DFT results

NbO3Rb (P4mm), Ba dopant on a Rb site (Ba_Rb) / r2SCAN with HSE06 band edges (remark: further charges may be stable) / transition level below conduction band (+1/0): 0.01 eV